| Crystal | Space group | Method | Result |
|---|---|---|---|
| Bi1 In4 Ni1 | #123 | r²SCAN+rVV10 | cell volume (6 atoms) 149.4 Å³ |
| Al1 Co3 Ti2 | #166 | DFT (r2SCAN) | cell volume (hexagonal axes) 226.3 Å³; number of formula units Z 3 |
| scheelite SrWO4 | I41/a | MACE-MPA-0 (machine-learned potential) | cell volume (Z = 4) 370.6 Å³ |
| Cd2AlBiO6 | R3 | DFT (PBEsol) | cell volume (hexagonal axes) 352.4 Å³; number of atoms in the cell 30; volume per atom 11.75 Å³ |
| MoFePt2 | P4/mmm | DFT (PBEsol) | cell volume (Z = 1) 56.62 Å³ |
| In4 Sn1 | #12 | SG4 | cell volume 255.5 Å³; number of formula units Z 2 |
| Cu3Al | P63/mmc | EAM (force field) | cell volume (Z = 2) 92.59 Å³ |
| C14H12Cl4Sn | #15 | r²SCAN+rVV10 | cell volume 1494 Å³; number of atoms in the cell 124 |
| Au1 Cu1 | #51 | DFT-LDA | cell volume 55.82 Å³; number of formula units Z 2 |
| AgCuSn8 | C222 | DFT (r2SCAN) | cell volume 496.0 Å³; number of formula units Z 2 |
| Hf1 Rh1 Sc1 Zn1 | #99 | DFT (r2SCAN) | cell volume 70.27 Å³; number of formula units Z 1; volume per atom 17.57 Å³ |
| bismuth-I | - | HSEsol | cell volume (hexagonal axes, 6 atoms) 206.5 Å³; volume per atom 34.41 Å³ |
| Cu1 Hf1 Sc1 Zn1 | #216 | DFT (r2SCAN) | cell volume 279.0 Å³; number of formula units Z 4 |
| Zn3SeTe2 | P63mc | Stillinger-Weber (force field) | cell volume 317.8 Å³; number of formula units Z 2 |
| Ge3Se2O4 | C2 | MACE-MPA-0 (machine-learned potential) | cell volume 371.1 Å³; number of atoms in the cell 18 |
| Hf1 N3 Nb1 Ti1 | #107 | MACE-MPA-0 (machine-learned potential) | cell volume 130.6 Å³; number of formula units Z 2 |
| Hf1 O8 Si2 Zr1 | #8 | DFT (r2SCAN) | cell volume (24 atoms) 278.8 Å³ |
| Sc4 Se1 Si1 Te2 | #10 | DFT (r2SCAN) | cell volume (8 atoms) 183.8 Å³; volume per atom 22.97 Å³ |
| W3TaSe4Te4 | Pmm2 | PBE+D3(BJ) | cell volume (Z = 1) 269.2 Å³; volume per atom 22.44 Å³ |
| Ag1 Ca1 P1 | #189 | AM05 | cell volume 172.3 Å³; number of formula units Z 3 |
| As1 La2 N1 | #156 | DFT-LDA | cell volume 110.6 Å³; number of formula units Z 1; volume per atom 27.65 Å³ |
| Ba2 Cr1 O6 Sb1 | #225 | PBE+U | cell volume (40 atoms) 542.8 Å³ |
| Bi1 In2 Ni6 Sb1 | #187 | optPBE-vdW | cell volume 166.2 Å³; number of formula units Z 1; volume per atom 16.62 Å³ |
| AlTe | P-3m1 | DFT-LDA | cell volume 119.0 Å³; number of atoms in the cell 4 |
| Ge1 Lu1 Zr1 | #129 | hybrid DFT (HSE06) | cell volume (Z = 2) 134.3 Å³; volume per atom 22.38 Å³ |
| Mo3 Re2 V2 | #12 | PET-MAD-S 1.6 (machine-learned potential) | cell volume 205.3 Å³; number of formula units Z 2 |
| Mg1 Pb4 S2 Se3 | #1 | PET-MAD-S 1.6 (machine-learned potential) | cell volume (Z = 1) 270.4 Å³; volume per atom 27.04 Å³ |
| Pt3 Rh1 | #139 | DFT (r2SCAN) | cell volume 119.8 Å³; number of formula units Z 2; volume per atom 14.98 Å³ |
| LaRu3Si2 | P6/mmm | optB86b-vdW | cell volume (Z = 1) 99.77 Å³; volume per atom 16.63 Å³ |
| Mo1 Sb1 Se2 | #156 | r²SCAN+rVV10 | cell volume 465.9 Å³; number of formula units Z 4 |
| sodium tetrafluoroaurate | #140 | DFT (r2SCAN) | cell volume 329.0 Å³; number of atoms in the cell 24 |
| Ge2 S1 Se1 | #31 | rVV10 | cell volume 189.4 Å³; number of atoms in the cell 8; volume per atom 23.67 Å³ |